Computed values

When ordered Zr$_{0.5}$Ti$_{0.5}$N in P4/mmm is calculated with PBEsol+DMFT, the Sommerfeld constant is 2.370 mJ/(mol K²).
We ran PBEsol+DMFT on RhNiSi$_2$ in P4mm and found that its Sommerfeld constant is 2.876 mJ/(mol K²).
When Nb4AuC2S in P-6m2 is calculated with PBEsol+DMFT, the Sommerfeld constant is 8.576 mJ/(mol K²).
When IrNi$_6$Au in P4/mmm is calculated with PBEsol+DMFT, the Sommerfeld constant is 53.216 mJ/(mol K²).
We ran DFT-r2SCAN on ScRh2Ge2 in I4/mmm and found that its E$_{hull}$ is 84 meV/atom, its cohesive energy is 5.34 eV per atom, its DOS at the Fermi level is 0.48 per eV per atom, its Sommerfeld parameter γ from the bare DOS at E$_F$ is 5.60 mJ/(mol K²) and its ρ is 7.94 g/cm³.
When PdAg2 in P-3m1 is calculated with PBEsol+DMFT, the Sommerfeld constant is 1.953 mJ/(mol K²).
We ran DFT-r2SCAN on Fe$_3$AlGe in R-3m and found that its E$_{hull}$ is 86 meV/atom, its cohesive energy is 4.36 eV per atom, its DOS at the Fermi level is 0.30 per eV per atom, its Sommerfeld parameter γ from the bare DOS at E$_F$ is 3.50 mJ/(mol K²) and its ρ is 6.48 g/cm³.
When La$_2$RuAu$_3$Al$_4$ in P-4m2 is calculated with DFT-r2SCAN, the E$_{hull}$ is 65 meV/atom, the cohesive energy is 4.64 eV per atom, the DOS at the Fermi level is 0.47 per eV per atom, the Sommerfeld parameter γ from the bare DOS at E$_F$ is 11.2 mJ/(mol K²), the ρ is 8.88 g/cm³ and the formation energy with SOC is -0.792 eV per atom.
We ran DFT-r2SCAN on a-Fe$_{0.68}$Ni$_{0.12}$B$_{0.12}$C$_{0.08}$ (remark: a learned potential made the glass) and found that its vibrational entropy at 300 K is 3.07 k_B per atom and its zero-point energy (ZPE) is 47.6 meV/atom.
We ran r2SCAN+U on ErMn2O5 in Pbam and found that its vibrational entropy S$_{vib}$ at T = 50 K is 6.4 J/(mol K), its vibrational entropy S$_{vib}$ at T = 100 K is 28.0 J/(mol K), its vibrational entropy S$_{vib}$ at T = 200 K is 82.4 J/(mol K), its vibrational entropy S$_{vib}$ at T = 298 K is 133.6 J/(mol K), its vibrational entropy S$_{vib}$ at T = 600 K is 251.2 J/(mol K) and its vibrational entropy S$_{vib}$ at T = 1000 K is 347.2 J/(mol K).
When Hf$_6$Sn$_2$P in P-62m is calculated with DFT-r2SCAN, the E$_{hull}$ is 0.0 meV/atom, the cohesive energy is 6.00 eV per atom, the DOS at the Fermi level is 0.34 per eV per atom, the Sommerfeld parameter γ from the bare DOS at E$_F$ is 7.29 mJ/(mol K²), the ρ is 12.05 g/cm³ and the formation energy with SOC is -0.660 eV per atom.
We ran DFT-r2SCAN on V$_3$CrMn$_2$ in P4/mmm and found that its E$_{hull}$ is 3 meV/atom, its cohesive energy is 4.15 eV per atom, its DOS at the Fermi level is 0.40 per eV per atom, its Sommerfeld parameter γ from the bare DOS at E$_F$ is 5.58 mJ/(mol K²) and its ρ is 6.79 g/cm³.